Simulation summary

| Compound | Symmetry | Theory | Unit cell volume (hexagonal axes, Z = 3) [Å³] |
|---|---|---|---|
| Si3B4O12 | R3 | DFT-r2SCAN | 1505 |